1. Ba3Mg4Au4 in Immm: DFT (PBEsol) unit-cell volume 579.4 Å³, number of atoms in the cell 22, volume per atom 26.33 Å³
2. scheelite-type ScVO4 in I41/a: DFT-LDA unit cell volume 238.8 Å³, number of formula units Z 4, volume per atom 9.950 Å³
3. LaAuS2 in Pnnm: DFT (PBEsol) cell volume (Z = 2) 195.7 Å³, volume per atom 24.47 Å³
4. karrooite (MgTi2O5): r2SCAN+rVV10 volume of the unit cell 360.6 Å³, number of formula units Z 4
5. tetragonal CaTiO3 perovskite: SevenNet-l3i5 (machine-learned potential) volume of the conventional unit cell 230.1 Å³, number of formula units Z 4
6. AuAlTe2 in P3m1: MACE-MPA-0 (machine-learned potential) volume of the conventional unit cell 127.2 Å³, number of atoms in the cell 4
7. ScSe in P6_3/mmc: r2SCAN+rVV10 cell volume 81.76 Å³, number of atoms in the cell 4
8. LuPd2Sn in Fm-3m: SevenNet-l3i5 (machine-learned potential) cell volume V (16 atoms) 303.5 Å³, volume per atom 18.97 Å³
9. ordered Sn0.5Si0.5O2 in Cc: DFT (PBEsol) volume of the unit cell 399.3 Å³, number of atoms in the cell 24
10. xanthiosite (Ni3(AsO4)2) in P2_1/c: r2SCAN+U volume of the unit cell 563.7 Å³, number of formula units Z 4
11. NaSbW2O8 in I-4: r2SCAN meta-GGA cell volume 306.2 Å³, number of formula units Z 2, volume per atom 12.76 Å³
12. PdAu3 in Fmmm: PET-MAD-S 1.6 (machine-learned potential) unit cell volume 273.2 Å³, number of atoms in the cell 16, volume per atom 17.07 Å³
13. ScFeO3 in R-3c: SOGGA unit cell volume (hexagonal axes, Z = 6) 278.9 Å³
14. TaHf2N3 in Cm: MACE-MPA-0 (machine-learned potential) cell volume V 138.0 Å³, number of atoms in the cell 12
15. Tb6Al3Si in I4/mcm: r2SCAN meta-GGA unit cell volume (Z = 8) 2064 Å³, volume per atom 25.80 Å³
16. tetragonal TlInTe2: SevenNet-l3i5 (machine-learned potential) volume of the conventional unit cell 556.4 Å³, number of formula units Z 4
17. ZrTiO4 in P2/c: r2SCAN meta-GGA volume of the conventional unit cell 154.3 Å³, number of atoms in the cell 12, volume per atom 12.86 Å³
18. BaMgCu2 in R-3m: r2SCAN meta-GGA cell volume V (hexagonal axes) 298.0 Å³, number of formula units Z 3
19. Sc2SBr2 in R-3m: r2SCAN+rVV10 conventional cell volume (hexagonal axes, Z = 3) 339.8 Å³, volume per atom 22.65 Å³
20. AlSiP in P3m1: r2SCAN meta-GGA cell volume (Z = 2) 122.8 Å³
21. HfTi2VO8 in Pmmm: MACE-MPA-0 (machine-learned potential) cell volume V (12 atoms) 133.8 Å³
22. CaYRh2 in Fm-3m: HSE12s+SOC unit cell volume (16 atoms) 312.7 Å³
23. PdPt2Cu in P4/mmm: PET-OMat-S (machine-learned potential) unit cell volume (Z = 1) 58.50 Å³
24. LiInO2 in R-3m: HSE06 hybrid DFT unit cell volume (hexagonal axes) 130.4 Å³, number of atoms in the cell 12, volume per atom 10.87 Å³